Calculated properties

HSE06 predicts that CaMg2N2 (P-3m1) has an assured density-of-states mass of the holes in HSE06 of 1.33 mₑ.